Simulation summary

r2SCAN+U run on Mn3O12Si3V2 garnet finished: conventional cell volume (Z = 8) = 1662 Å³
LDA run on Bi2UY [P4/mmm] finished: volume of the conventional unit cell = 117.9 Å³, number of atoms in the cell = 4
PBE+D3(BJ) run on ordered MoS0.25Se1.5Te0.25 [Pm] finished: conventional cell volume (12 atoms) = 239.8 Å³
MACE-MPA-0 (machine-learned potential) run on CaCu2S3SeSi [Cm] finished: cell volume V (Z = 2) = 331.8 Å³